First-principles data

Formula, Space group, Theory, Remark, Absorption threshold for vertical transitions at α = 1 μm⁻¹ [eV], Calculated onset–gap separation (E_onset − E_gap) [eV], Absorption threshold for vertical transitions at α = 10 μm⁻¹ [eV], Absorption coefficient at 589 nm from direct transitions [per μm], Ideal PCE at 0.5 μm absorber thickness (direct transitions only) [%]
BaEu6H2Si3B6O26, P6mm, r²SCAN shifted to the HSE06 gap, -, 3.30, 0.01, 3.36, 0.00, 2.2
Rb2NaInBr6, "I4/m, tetragonal", r²SCAN+rVV10 shifted to the HSE06 gap, -, 3.72, 0.21, 4.26, 0.00, 0.5
C5H8O4, C2/c, r²SCAN+rVV10 shifted to the HSE06 gap, -, 7.06, 0.24, 7.80, 0.00, 0.0
K3PmSm2Se6, C2/m, r²SCAN+rVV10 shifted to the HSE06 gap, 4f levels left out, 3.30, 0.66, 3.42, 0.00, 1.8
RbNiPO4, "R-3, rhombohedral", r²SCAN+U shifted to the HSE06 gap, -, 5.39, 0.00, 5.74, 0.00, 0.0
Mg2RhO2(BO3), "Pbam, orthorhombic", r²SCAN shifted to the HSE06 gap, -, 3.84, 0.30, 4.03, 0.00, 0.3
scandium oxyiodide, "C2/m, monoclinic", r²SCAN+rVV10 shifted to the HSE06 gap, -, 3.92, 0.83, 4.42, 0.00, 0.3
Rb3KBi2O5, "Cm, monoclinic", r²SCAN shifted to the HSE06 gap, -, 4.17, 0.12, 4.30, 0.00, 0.0
Mn2FeI6, "C2/m, monoclinic", r²SCAN+U+rVV10 shifted to the HSE06 gap, -, 3.05, 0.04, 4.20, 0.00, 3.9
K2NaAgCl4, "Imma, orthorhombic", r²SCAN+rVV10 shifted to the HSE06 gap, -, 5.54, 0.93, 6.63, 0.00, 0.0
FrAcF4, P4/mmm, r²SCAN shifted to the HSE06 gap, -, 7.64, 0.27, 9.46, 0.00, 0.0
Li8TcO6, "R-3, rhombohedral", r²SCAN shifted to the HSE06 gap, -, 3.64, 0.13, 5.51, 0.00, 0.8
CsPbInCl6, "P312, trigonal", r²SCAN+rVV10 shifted to the HSE06 gap, -, 4.77, 0.24, 5.63, 0.00, 0.0
PrNpO2I2, P4mm, r²SCAN+rVV10 shifted to the HSE06 gap, 4f levels left out, 3.15, 0.15, 4.00, 0.00, 2.8
RhBrCl2, "C2/m, monoclinic", r²SCAN+rVV10 shifted to the HSE06 gap, -, 2.96, 0.28, 3.08, 0.00, 4.7
CaZnCo2F8, "Cmmm, orthorhombic", r²SCAN+U shifted to the HSE06 gap, -, 6.58, 1.42, 7.12, 0.00, 0.0
K4(CO3)2·3H2O, "C2/c, monoclinic", r²SCAN+rVV10 shifted to the HSE06 gap, -, 7.64, 1.46, 8.22, 0.00, 0.0
Li2Tl3NpF9, "P-3m1, trigonal", r²SCAN shifted to the HSE06 gap, -, 4.93, 1.14, 6.66, 0.00, 0.0
NaPuF5, "P-1, triclinic", r²SCAN shifted to the HSE06 gap, -, 3.54, 0.18, 6.57, 0.00, 0.7
C3H4N3ORbS3, "P-1, triclinic", r²SCAN+rVV10 shifted to the HSE06 gap, -, 3.38, 0.27, 3.50, 0.00, 2.0
CaGeSeO6, "P312, trigonal", r²SCAN shifted to the HSE06 gap, -, 5.11, 0.24, 5.65, 0.00, 0.0
K3ReO4, I-42m, r²SCAN shifted to the HSE06 gap, -, 3.47, 0.03, 3.54, 0.00, 1.4
C10H10CuN2O6P2, "P-1, triclinic", r²SCAN+rVV10 shifted to the HSE06 gap, -, 5.73, 1.42, 6.58, 0.00, 0.0
CsRbTlCl3, P21/m, r²SCAN+rVV10 shifted to the HSE06 gap, -, 4.39, 0.03, 4.40, 0.00, 0.0
C24H18N10O10, "P-1, triclinic", r²SCAN+rVV10 shifted to the HSE06 gap, -, 3.24, 0.05, 4.07, 0.00, 1.5
CrTiAsO6, "P-31c, trigonal", r²SCAN+U shifted to the HSE06 gap, -, 3.90, 0.05, 4.20, 0.00, 0.1
GdAmV2O8, "I-4m2, tetragonal", r²SCAN shifted to the HSE06 gap, -, 3.02, 0.04, 4.39, 0.00, 2.1
C4H6ClN3Zn, P21/c, r²SCAN+rVV10 shifted to the HSE06 gap, -, 6.27, 0.12, 6.52, 0.00, 0.0
Cs3BaMn2Br9, P-3m1, r²SCAN+U+rVV10 shifted to the HSE06 gap, -, 5.04, 0.18, 5.29, 0.00, 0.0
CaPtTeO6, "P312, trigonal", r²SCAN shifted to the HSE06 gap, -, 4.32, 0.23, 4.54, 0.00, 0.0
C5H6OS, "P2_12_12_1, orthorhombic", r²SCAN+rVV10 shifted to the HSE06 gap, -, 4.56, 0.05, 4.60, 0.00, 0.0
CaVSi4O10, "P4/ncc, tetragonal", r²SCAN+U shifted to the HSE06 gap, -, 4.54, 1.26, 5.55, 0.00, 0.1